DFT results

Ga<sub>7</sub>Sc in Fm-3m, no. 225 by r2SCAN => C11 99.6 GPa, C12 54.3 GPa, C44 8.0 GPa
FeMn<sub>3</sub>Ge<sub>2</sub> in Ibam, no. 72 by r2SCAN => C44 34.1 GPa, C55 4.4 GPa, C66 29.5 GPa
RuLa<sub>2</sub>Si<sub>3</sub> in Fmmm, no. 69 by r2SCAN => C11 205 GPa, C12 46.7 GPa, C13 74.1 GPa, C22 140 GPa, C23 44.3 GPa, C33 199 GPa
Ca<sub>3</sub>Be<sub>2</sub>(HPO<sub>4</sub>)<sub>2</sub>(PO<sub>4</sub>)<sub>2</sub>·4H<sub>2</sub>O in P-1, no. 2 by r2SCAN => C45 5.7 GPa, C46 2.6 GPa, C56 1.5 GPa
IrNi<sub>3</sub>La<sub>4</sub> in Pmm2, no. 25 by r2SCAN => C44 29.8 GPa, C55 14.3 GPa, C66 15.7 GPa
CrTa2Te6 in P-1 by r2SCAN+rVV10 => C11 38.9 GPa, C12 15.5 GPa, C13 20.4 GPa, C22 65.8 GPa, C23 14.3 GPa, C33 54.6 GPa
MgXe<sub>2</sub>F<sub>16</sub>As<sub>2</sub> in Pbam, no. 55 by r2SCAN+rVV10 => C11 41.1 GPa, C12 9.8 GPa, C13 10.1 GPa, C22 14.9 GPa, C23 10.2 GPa, C33 46.3 GPa
olivine lithium manganese arsenate by r2SCAN+U => C44 32.1 GPa, C55 41.7 GPa, C66 38.1 GPa
Bi<sub>2</sub>Ni<sub>4</sub>ZrHf<sub>2</sub>Sb<sub>2</sub> in I-42m, no. 121 by r2SCAN => C11 211 GPa, C12 68.6 GPa, C13 64.6 GPa, C33 200 GPa, C44 59.1 GPa, C66 65.7 GPa
V2W4Mo in P1 by r2SCAN => C45 12.7 GPa, C46 -8.8 GPa, C56 4.5 GPa
AuGe<sub>3</sub>Te<sub>4</sub> in Amm2, no. 38 by r2SCAN+rVV10 => C11 109 GPa, C12 25.7 GPa, C13 51.0 GPa, C22 123 GPa, C23 30.1 GPa, C33 84.9 GPa
Pt<sub>3</sub>PdSr<sub>4</sub> in Pmm2, no. 25 by r2SCAN => C44 31.7 GPa, C55 24.5 GPa, C66 28.1 GPa
PdZr<sub>2</sub>Hf in P4/mmm, no. 123 by r2SCAN => C11 199 GPa, C12 69.7 GPa, C13 108 GPa, C33 133 GPa, C44 72.0 GPa, C66 45.0 GPa
IrBiF<sub>8</sub> in P2<sub>1</sub>/m, no. 11 by r2SCAN+rVV10 => C46 0.3 GPa
C14H14CuN4O8 in P-1 by r2SCAN+rVV10 => C44 6.7 GPa, C55 15.6 GPa, C66 6.3 GPa, C14 -7.1 GPa, C15 -5.4 GPa, C16 1.5 GPa
ZnAg<sub>3</sub>Mg<sub>2</sub>Sc<sub>2</sub> in P-4m2, no. 115 by r2SCAN => C11 136 GPa, C12 33.7 GPa, C13 67.2 GPa, C33 102 GPa, C44 53.1 GPa, C66 18.0 GPa